Calculated properties

With rVV10, we obtain for C4Cl6 (space group C2/m) a conventional cell volume of 475.1 Å³ and a number of atoms in the cell of 20.
With SevenNet-0+D3(BJ) (machine-learned potential), we obtain for monoclinic ZrSi3S8 (space group #12) a volume of the conventional unit cell (Z = 2) of 470.3 Å³.
With Stillinger-Weber (force field), we obtain for orthorhombic HgZn5Te6 (space group #21) a unit cell volume of 700.9 Å³ and a number of formula units Z of 2.
With PBE+rVV10L, we obtain for Sc2In (space group P63/mmc) a unit-cell volume (Z = 2) of 137.7 Å³.
With PBE+D3(BJ), we obtain for HfSn2S3Se3 (space group P3m1) a volume of the unit cell of 213.7 Å³, a number of atoms in the cell of 9 and a volume per atom of 23.75 Å³.
With vdW-DF3-opt1, we obtain for triclinic Zr2I2BrCl (space group #1) a volume of the conventional unit cell of 341.8 Å³, a number of formula units Z of 2 and a volume per atom of 28.49 Å³.
With r2SCAN meta-GGA, we obtain for HfZrO4 (space group P-4m2) a volume of the unit cell (6 atoms) of 67.20 Å³ and a volume per atom of 11.20 Å³.
With optB88-vdW, we obtain for rhombohedral InRhTe2 (space group #166) a unit cell volume (hexagonal axes) of 364.6 Å³, a number of formula units Z of 3 and a volume per atom of 30.38 Å³.
With MACE-MPA-0 (machine-learned potential), we obtain for trigonal Cd3HgSeSTe2 (space group #156) a unit cell volume of 260.4 Å³ and a number of formula units Z of 1.
Calculations on orthorhombic Cd3ZnSTeSe2 (space group #38) with HSE06 hybrid DFT yield a unit cell volume of 448.7 Å³ and a number of formula units Z of 2.
With r2SCAN+rVV10, we obtain for trigonal TiSn3S7Te (space group #156) a unit cell volume (12 atoms) of 279.6 Å³.
Calculations on IrPt3Ni4Si8 (space group Pm) with GGA-PBE yield a unit cell volume of 221.2 Å³ and a number of atoms in the cell of 16.
With PET-OMat-S (machine-learned potential), we obtain for Pt3Ni4 (space group C2/m) a cell volume V (Z = 2) of 183.2 Å³.
Calculations on orthorhombic NiCo2Si6 (space group #71) with PET-MAD-S 1.6 (machine-learned potential) yield a unit-cell volume of 226.2 Å³ and a number of formula units Z of 2.
With r2SCAN meta-GGA, we obtain for AlSe (space group Pnnm) a unit cell volume (8 atoms) of 213.0 Å³.
Calculations on Sr2CuZn (space group Amm2) with PET-MAD-S 1.6 (machine-learned potential) yield a unit-cell volume (8 atoms) of 242.2 Å³.
Calculations on cubic sulfur (space group #221) with MACE-MPA-0 (machine-learned potential) yield a unit cell volume (1 atom) of 17.30 Å³.
With rVV10, we obtain for monoclinic MgGe2I6 (space group #12) a conventional cell volume of 650.0 Å³, a number of atoms in the cell of 18 and a volume per atom of 36.11 Å³.
Calculations on monoclinic Hf2Zr2Se7Te (space group #8) with rVV10 yield a volume of the conventional unit cell of 640.1 Å³ and a number of atoms in the cell of 24.
With r2SCAN meta-GGA, we obtain for Zr3FeO (space group Pm-3m) (remark: not the ground state) a volume of the unit cell (5 atoms) of 85.79 Å³.
Calculations on tetragonal Al2SbBi (space group #115) with GGA-PBE yield a cell volume of 127.3 Å³ and a number of formula units Z of 1.
With GGA-PBEsol, we obtain for monoclinic Sr5O4Se (space group #12) a unit cell volume of 398.4 Å³ and a number of atoms in the cell of 20.
With r2SCAN+rVV10, we obtain for monoclinic C11H14Cl3NO3 (space group #4) a cell volume V (Z = 2) of 699.5 Å³.
With GGA-PBEsol, we obtain for tetragonal ZrAl2Si (space group #139) a unit cell volume (8 atoms) of 131.7 Å³ and a volume per atom of 16.47 Å³.
With r2SCAN+rVV10, we obtain for monoclinic Rb4P2S6 (space group #14) a cell volume (Z = 4) of 1423 Å³ and a volume per atom of 29.64 Å³.
Calculations on orthorhombic Mg2AlSi2 (space group #71) with HSE06 hybrid DFT yield a cell volume V of 180.1 Å³ and a number of formula units Z of 2.
Calculations on orthorhombic CaYZn4 (space group #71) with HISS yield a volume of the unit cell (Z = 2) of 253.8 Å³ and a volume per atom of 21.15 Å³.
Calculations on NaLi6Sc (space group R-3m) with PET-OMat-S (machine-learned potential) yield a volume of the conventional unit cell (hexagonal axes, 24 atoms) of 531.5 Å³.
Calculations on LiScSe2 (space group I-42d) with r2SCAN meta-GGA yield a volume of the conventional unit cell of 423.7 Å³ and a number of atoms in the cell of 16.
With r2SCAN meta-GGA, we obtain for orthorhombic BaCu5Ge3 (space group #63) a volume of the unit cell of 612.7 Å³, a number of formula units Z of 4 and a volume per atom of 17.02 Å³.
With r2SCAN meta-GGA, we obtain for rhombohedral KYO2 (space group #166) a unit cell volume (hexagonal axes) of 192.2 Å³ and a number of atoms in the cell of 12.
Calculations on CaTi5Ag (space group P21/m) with r2SCAN meta-GGA yield a cell volume V of 549.1 Å³ and a number of atoms in the cell of 28.